DFT results

At the r2SCAN shifted to the HSE06 gap level, PmRb3F6 in P21/c (remark: 4f levels left out) shows an absorption threshold for vertical transitions at α = 1 μm⁻¹ of 8.35 eV, a calculated absorption edge offset above E_g of 0.05 eV, an absorption threshold for vertical transitions at α = 10 μm⁻¹ of 9.42 eV, a direct optical absorption coefficient α at λ = 589 nm of 0.00 per μm and a η_max of an ideal 0.5 μm thick solar cell (direct transitions only) of 0.0 %.
At the r2SCAN+rVV10 shifted to the HSE06 gap level, C26H18Br2N2Ni in P-1 shows an absorption threshold for vertical transitions at α = 1 μm⁻¹ of 3.85 eV, a calculated absorption edge offset above E_g of 0.33 eV, an absorption threshold for vertical transitions at α = 10 μm⁻¹ of 4.38 eV, a direct optical absorption coefficient α at λ = 589 nm of 0.00 per μm and a η_max of an ideal 0.5 μm thick solar cell (direct transitions only) of 0.3 %.
According to r2SCAN+rVV10 shifted to the HSE06 gap, C16H16CdN6O8 in P-1 has an absorption threshold for vertical transitions at α = 1 μm⁻¹ of 4.33 eV, a calculated absorption edge offset above E_g of 0.04 eV, a direct optical absorption coefficient α at λ = 589 nm of 0.00 per μm and a η_max of an ideal 0.5 μm thick solar cell (direct transitions only) of 0.0 %.
At the r2SCAN+U shifted to the HSE06 gap level, BaCo2P2O8 in P-3 shows an absorption threshold for vertical transitions at α = 1 μm⁻¹ of 5.17 eV, a calculated absorption edge offset above E_g of 0.10 eV, an absorption threshold for vertical transitions at α = 10 μm⁻¹ of 5.45 eV, a direct optical absorption coefficient α at λ = 589 nm of 0.00 per μm and a η_max of an ideal 0.5 μm thick solar cell (direct transitions only) of 0.0 %.
At the r2SCAN shifted to the HSE06 gap level, Ba3Al(BO3)3 in R-3 shows an absorption threshold for vertical transitions at α = 1 μm⁻¹ of 6.58 eV, a calculated absorption edge offset above E_g of 0.24 eV, an absorption threshold for vertical transitions at α = 10 μm⁻¹ of 6.92 eV, a direct optical absorption coefficient α at λ = 589 nm of 0.00 per μm and a η_max of an ideal 0.5 μm thick solar cell (direct transitions only) of 0.0 %.
At the r2SCAN+U shifted to the HSE06 gap level, Ba3SrCo4O12 in Pm shows an absorption threshold for vertical transitions at α = 1 μm⁻¹ of 3.03 eV, a calculated absorption edge offset above E_g of 0.21 eV, an absorption threshold for vertical transitions at α = 10 μm⁻¹ of 3.21 eV, a direct optical absorption coefficient α at λ = 589 nm of 0.00 per μm and a η_max of an ideal 0.5 μm thick solar cell (direct transitions only) of 4.1 %.
According to r2SCAN+U+rVV10 shifted to the HSE06 gap, Mn2TlSbCl8 in C2/m has an absorption threshold for vertical transitions at α = 1 μm⁻¹ of 3.57 eV, a calculated absorption edge offset above E_g of 0.36 eV, an absorption threshold for vertical transitions at α = 10 μm⁻¹ of 3.87 eV, a direct optical absorption coefficient α at λ = 589 nm of 0.00 per μm and a η_max of an ideal 0.5 μm thick solar cell (direct transitions only) of 1.4 %.
According to r2SCAN shifted to the HSE06 gap + spin-orbit coupling, Li2PbCdBr6 in R3 has an absorption threshold for vertical transitions at α = 1 μm⁻¹ of 3.62 eV, a calculated absorption edge offset above E_g of 0.04 eV, an absorption threshold for vertical transitions at α = 10 μm⁻¹ of 3.73 eV, a direct optical absorption coefficient α at λ = 589 nm of 0.00 per μm and a η_max of an ideal 0.5 μm thick solar cell (direct transitions only) of 0.8 %.
At the r2SCAN+rVV10 shifted to the HSE06 gap level, CrO2Cl2 in P21 shows an absorption threshold for vertical transitions at α = 1 μm⁻¹ of 3.50 eV, a calculated absorption edge offset above E_g of 0.04 eV, an absorption threshold for vertical transitions at α = 10 μm⁻¹ of 3.52 eV, a direct optical absorption coefficient α at λ = 589 nm of 0.00 per μm and a η_max of an ideal 0.5 μm thick solar cell (direct transitions only) of 1.3 %.
According to r2SCAN shifted to the HSE06 gap, K3InI6O18 in P-1 has an absorption threshold for vertical transitions at α = 1 μm⁻¹ of 4.77 eV, a calculated absorption edge offset above E_g of 0.09 eV, an absorption threshold for vertical transitions at α = 10 μm⁻¹ of 5.03 eV, a direct optical absorption coefficient α at λ = 589 nm of 0.00 per μm and a η_max of an ideal 0.5 μm thick solar cell (direct transitions only) of 0.0 %.
At the r2SCAN+U shifted to the HSE06 gap level, MnNaK2F6 in I4/mmm shows an absorption threshold for vertical transitions at α = 1 μm⁻¹ of 3.61 eV, a calculated absorption edge offset above E_g of 0.08 eV, a direct optical absorption coefficient α at λ = 589 nm of 0.00 per μm and a η_max of an ideal 0.5 μm thick solar cell (direct transitions only) of 0.7 %.
At the r2SCAN shifted to the HSE06 gap + spin-orbit coupling level, Bi2BaF8 in C2/m shows an absorption threshold for vertical transitions at α = 1 μm⁻¹ of 5.07 eV, a calculated absorption edge offset above E_g of 0.09 eV, an absorption threshold for vertical transitions at α = 10 μm⁻¹ of 5.39 eV, a direct optical absorption coefficient α at λ = 589 nm of 0.00 per μm and a η_max of an ideal 0.5 μm thick solar cell (direct transitions only) of 0.0 %.
At the r2SCAN shifted to the HSE06 gap level, Na2RbGeF8 in P2/m shows an absorption threshold for vertical transitions at α = 1 μm⁻¹ of 4.52 eV, a calculated absorption edge offset above E_g of 0.16 eV, an absorption threshold for vertical transitions at α = 10 μm⁻¹ of 4.84 eV, a direct optical absorption coefficient α at λ = 589 nm of 0.00 per μm and a η_max of an ideal 0.5 μm thick solar cell (direct transitions only) of 0.0 %.
At the r2SCAN+U shifted to the HSE06 gap level, TiIn2F6 in P-3m1 shows an absorption threshold for vertical transitions at α = 1 μm⁻¹ of 3.55 eV, a calculated absorption edge offset above E_g of 0.00 eV, an absorption threshold for vertical transitions at α = 10 μm⁻¹ of 3.59 eV, a direct optical absorption coefficient α at λ = 589 nm of 0.00 per μm and a η_max of an ideal 0.5 μm thick solar cell (direct transitions only) of 1.1 %.
At the r2SCAN shifted to the HSE06 gap level, ScYSi2O7 in C2 shows an absorption threshold for vertical transitions at α = 1 μm⁻¹ of 6.96 eV, a calculated absorption edge offset above E_g of 0.28 eV, an absorption threshold for vertical transitions at α = 10 μm⁻¹ of 7.16 eV, a direct optical absorption coefficient α at λ = 589 nm of 0.00 per μm and a η_max of an ideal 0.5 μm thick solar cell (direct transitions only) of 0.0 %.
According to r2SCAN shifted to the HSE06 gap, AlMgRbS3 in Cmcm has an absorption threshold for vertical transitions at α = 1 μm⁻¹ of 4.76 eV, a calculated absorption edge offset above E_g of 0.70 eV, an absorption threshold for vertical transitions at α = 10 μm⁻¹ of 5.53 eV, a direct optical absorption coefficient α at λ = 589 nm of 0.00 per μm and a η_max of an ideal 0.5 μm thick solar cell (direct transitions only) of 0.0 %.